Calculated properties

Y2N [R-3m] was studied in rVV10, where its cell volume V (hexagonal axes, Z = 3) equals 189.9 Å³.
Within r2SCAN, AuBi2 [C2/c] is found to have a cell volume V of 366.1 Å³ and a number of atoms in the cell of 12.
rock-salt CrN was studied in rev-vdW-DF2, where its cell volume V equals 68.72 Å³, its number of atoms in the cell equals 8 and its volume per atom equals 8.590 Å³.
Within r2SCAN, hexagonal CrSi2 is found to have a cell volume V (9 atoms) of 104.2 Å³.
In4PAs3 [P-4m2] was studied in AM05, where its cell volume V equals 221.3 Å³, its number of formula units Z equals 1 and its volume per atom equals 27.66 Å³.
Within PBEsol, PbTaCSn [P3m1] is found to have a cell volume V of 84.61 Å³, a number of atoms in the cell of 4 and a volume per atom of 21.15 Å³.
Within r2SCAN, TiVH3 [R3m] is found to have a cell volume V (hexagonal axes, 15 atoms) of 117.0 Å³.
SrMg2Ti2O7 [Imm2] was studied in rigid-ion Morse (force field) (remark: doubtful), where its cell volume V equals 268.8 Å³ and its number of formula units Z equals 2.
Within r2SCAN, CaAgAs [P6_3/mmc] is found to have a cell volume V (Z = 2) of 134.4 Å³.
NbW2 [I4/mmm] was studied in r2SCAN, where its cell volume V equals 99.07 Å³ and its number of atoms in the cell equals 6.
Within PET-OMat-S (machine-learned potential), antifluorite Mg2C is found to have a cell volume V of 163.0 Å³ and a number of atoms in the cell of 12.
Pt2B [P6_3/mmc] was studied in r2SCAN, where its cell volume V (Z = 2) equals 76.68 Å³.
Within HSE06, Ti2Po3O10 [P-1] is found to have a cell volume V (Z = 1) of 196.2 Å³.
ordered Cd0.25Mg0.75O [P3m1] was studied in PET-OMat-S (machine-learned potential), where its cell volume V equals 106.9 Å³, its number of atoms in the cell equals 8 and its volume per atom equals 13.37 Å³.
Within r2SCAN, YTiC [P4/nmm] is found to have a cell volume V (6 atoms) of 106.2 Å³.
Within PBEsol, TiAg2 [Cmmm] is found to have a cell volume V of 201.4 Å³, a number of atoms in the cell of 12 and a volume per atom of 16.78 Å³.